Computed values

| Compound | Space group | Case | Method | Remark | Result |
|---|---|---|---|---|---|
| InGa3S4Te2 | Cm, no. 8 | - | PBEsol | doubtful | electron effective mass 0.23 m_e |
| Y4NiPd | C2/c | - | r²SCAN | - | interband ε2 (3 eV) 10; interband ε2 (5 eV) 5.8 |
| La6MoO12 | R-3, no. 148 | Mo self-interstitial | r²SCAN with HSE06 band edges | further charges may be stable | zero phonon line (electron capture at charge +6) 1.92 eV; relaxation energy (electron capture at charge +6) 1.09 eV; classical barrier to nonradiative capture (electron capture at charge +6) 0.16 eV; emission peak if radiative (electron capture at charge +6) 0.83 eV |
| WCrMn2Fe2Al2 | P-4m2, no. 115 | - | r²SCAN | - | calculated band gap 0.0 eV |
| Ti3O3N2 | Cmcm, no. 63 | - | r²SCAN shifted to the HSE06 gap | - | onset of direct absorption at 1 per μm 2.88 eV; calculated onset above band gap 0.14 eV; onset of direct absorption at 10 per μm 3.32 eV; direct absorption at 589 nm 0.00 per μm; efficiency of an ideal solar cell 0.5 μm thick by direct absorption 5.6 % |
| ZrSn3 | Cmcm, no. 63 | - | r²SCAN | - | field gradient Vzz (Zr) -0.47 ×10²¹ V/m²; field gradient's asymmetry (Zr) 0.51; quadrupole coupling size (Zr) 1.98 MHz; highest NQR line (Zr) 0.569 MHz |
| Ca2VO3 | Immm, no. 71 | - | HSE06 | - | longest distance from O to its first shell of neighbours 2.405 Å |
| Au4Cu4In(100) surface | I4/m, no. 87 | film 16.1 angstroms in thickness | HSE06 | doubtful: it includes the strain energy of another functional's geometry | surface energy 0.9 J/m2 |
| layered LiVO2 | - | - | AM05 | - | spin moment of V 0.00 μB |
| YUS4 | C2/m, no. 12 | - | r²SCAN+rVV10 shifted to the HSE06 gap | - | calculated onset above band gap 0.58 eV; onset of direct absorption at 10 per μm 3.11 eV; direct absorption at 589 nm 0.00 per μm; efficiency of an ideal solar cell 0.5 μm thick by direct absorption 7.6 % |
| GaRh3O6 | P2/m | - | r²SCAN | - | shear modulus 83.4 GPa; Young's modulus 223 GPa; Poisson ratio 0.34; density 7.30 g/cm³; hydrostatic bulk modulus 225 GPa; universal anisotropy index 1.1 |
| CsAtCl6 | R-3m, no. 166 | - | r²SCAN+rVV10 | - | electron effective mass 1.10 m_e |